Computed values

We ran r2SCAN meta-GGA on chalcopyrite CdGeAs2 and found that its V/N is 25.3 Å3/atom.
We ran r2SCAN meta-GGA on BaTh(PO4)2 (space group C2/c) and found that its √⟨u²⟩ per Cartesian component for Ba at 0 K is 0.043 Å, its √⟨u²⟩ per Cartesian component for Th at 0 K is 0.030 Å, its √⟨u²⟩ per Cartesian component for P at 0 K is 0.041 Å and its √⟨u²⟩ per Cartesian component for O at 0 K is 0.060 Å.
We ran r2SCAN+rVV10 on glassy Ge16Sb16Se68 (remark: a learned potential made the glass) and found that its phonon heat capacity C_v(100 K) in the harmonic approximation is 0.208 kJ/(kg K), its phonon heat capacity C_v(150 K) in the harmonic approximation is 0.246 kJ/(kg K), its phonon heat capacity C_v(200 K) in the harmonic approximation is 0.264 kJ/(kg K), its phonon heat capacity C_v(250 K) in the harmonic approximation is 0.274 kJ/(kg K), its phonon heat capacity C_v(300 K) in the harmonic approximation is 0.280 kJ/(kg K) and its phonon heat capacity C_v(400 K) in the harmonic approximation is 0.286 kJ/(kg K).
We ran r2SCAN meta-GGA on Au5PdSr6 (space group Cmmm) and found that its intraband plasma frequency is 5.25 eV, its square root of the mean-square Fermi velocity is 6.71 ×10⁵ m/s, its figure of merit ρ_0λ is 12.8 ×10⁻¹⁶ Ω m², its lowest plasma frequency ω_p is 5.17 eV, its largest principal plasma frequency is 5.36 eV and its ρ × λ (best axis) is 12.4 ×10⁻¹⁶ Ω m².
We ran r2SCAN meta-GGA on Zn3MgCa3 (space group P2_1/m) and found that its intraband plasma frequency is 3.48 eV, its square root of the mean-square Fermi velocity is 4.30 ×10⁵ m/s, its figure of merit ρ_0λ is 18.7 ×10⁻¹⁶ Ω m², its lowest plasma frequency ω_p is 2.87 eV, its largest principal plasma frequency is 4.29 eV and its ρ × λ (best axis) is 13.0 ×10⁻¹⁶ Ω m².
We ran DFT (PBEsol) on KCaLaO2F4 (space group Cm) and found that its calculated E_g (direct) is 4.07 eV.
We ran rVV10 on C7H6N4Se (space group P-1) and found that its V/N is 10.8 Å3/atom.
We ran r2SCAN meta-GGA on ScAgSeS (space group R3m) and found that its Ag-site V_zz is -8.86 ×10²¹ V/m², its EFG asymmetry parameter η at the Ag site is 0.00, its Sc-site V_zz is 0.51 ×10²¹ V/m², its EFG asymmetry parameter η at the Sc site is 0.00, its Sc NQCC (absolute value) is 2.70 MHz and its highest nuclear quadrupole resonance frequency of scandium is 0.579 MHz.
When Sc2Sr2O5 (space group P4/mmm) is calculated with DFT (PBEsol) (remark: doubtful), the direction-averaged hole mass m_h (harmonic mean) is 1.126 mₑ.
We ran optB88-vdW on TaS2 (space group R3m) (pressure: 6 GPa) and found that its average DOS within approximately ±0.2 eV of the Fermi level is 0.786 states/eV per atom and its average Fermi velocity is 2.746 10⁵ m/s.
We ran r2SCAN+rVV10 with HSE06 band edges on V_F in tetragonal SnBaF4 (2c position, (x, y, z) = (0.25, 0.25, 0.81)) and found that its charge-state transition level (+1/0) referenced to the VBM is 3.50 eV, its charge-state transition level (+1/0) under the CBM is 0.91 eV, its charge-state transition level (0/-1) referenced to the VBM is 4.22 eV and its charge-state transition level (0/-1) under the CBM is 0.18 eV.
We ran r2SCAN meta-GGA on Al4CuPt3Th2 (space group P-4m2) and found that its mean net atomic charge of Th from Bader analysis is 1.87 e, its mean net atomic charge of Pt from Bader analysis is -3.18 e, its mean net atomic charge of Cu from Bader analysis is -1.06 e and its mean net atomic charge of Al from Bader analysis is 1.71 e.